Compound & Symmetry & Case & Method & Remark & Result \\
\hline
trigonal Cd2Zn2SeTe3 & P3m1, #156 & - & Stillinger-Weber (force field) & - & Hill-averaged shear modulus GH 21.84 GPa; Young's modulus (Voigt–Reuss–Hill average) 57.26 GPa; elastic stiffness c11 79.83 GPa; elastic stiffness c12 37.10 GPa; elastic stiffness c13 33.38 GPa; elastic stiffness c33 86.39 GPa \\
orthorhombic NiScGaO4 & Imma, #74 & - & r2SCAN+U & - & root-mean-square displacement of gallium atoms along a at 298 K 0.059 Å; RMS atomic displacement (Ga, b axis, 298 K) 0.062 Å; √⟨u_c²⟩ of Ga at 298 K 0.062 Å; root-mean-square displacement of oxygen atoms along a at 298 K 0.069 Å; RMS atomic displacement (O, b axis, 298 K) 0.069 Å; √⟨u_c²⟩ of O at 298 K 0.070 Å \\
SrLaNiTaO6 & Cm & - & r2SCAN+U & - & distance to the convex hull 16 meV per atom; D_calc 7.40 g cm⁻³; spin-orbit-corrected formation energy per atom -3.089 eV per atom \\
orthorhombic CsTiVF6 & Imma, #74 & - & r2SCAN+U & - & electron effective mass m* 6.60 m₀ \\
CdGaBr5 & C2/c & - & r2SCAN+rVV10 & - & hole effective mass at 15 degrees from the crystallographic c direction 2.4 m₀; mh* (15° from a*) 5.0 m₀; mh* (∥ b) 5.7 m₀ \\
LiAlSe2 & I-42d & -0.8% uniaxial strain along [100] & hybrid DFT (HSE06) & - & unit-cell edge length c 10.81 Å; D_calc 3.452 g cm⁻³; average nearest-neighbor distance ⟨dNN⟩ 2.432 Å; shortest bond length from Li to its first coordination sphere 2.549 Å; maximum first-shell bond length around lithium 2.551 Å; mean lateral strain ε_lat 0.267 % \\
monoclinic BaMg3TiN4 & Cm, #8 & - & DFT (r2SCAN) & - & LTC in the direction of easiest heat flow at room temperature from the phonon Boltzmann equation at the r2SCAN level 11.60 W/m-K \\
Pca21 HfO2(110) on Ima2 Ca2Al2O5(010) & - & - & r2SCAN+rVV10 & - & ideal work of separation (W_sep) 2.29 J m-2; shortest nearest-neighbor distance across the interface 1.80 Å; interfacial dipole shift -0.47 eV \\
monoclinic Sr3Pd2Zn4 & C2/m, #12 & - & DFT (r2SCAN) & - & density of states at the Fermi level 0.49 per eV per atom \\
orthorhombic HfSbTe & Immm, #71 & (010) surface & r2SCAN+rVV10 & - & surface energy γ 0.72 J m-2 \\
rhombohedral Ba2SeS & R-3m, #166 & K substitutional on Ba (K_Ba), defect formation energy minimized over growth conditions & r2SCAN+rVV10 with HSE06 band edges & further charges may be stable & formation energy with the Fermi level at midgap -0.05 eV \\
monoclinic Pd2Cu3Zn & C2/m, #12 & - & DFT (r2SCAN) & - & density of states at the Fermi level 0.29 per eV per atom \\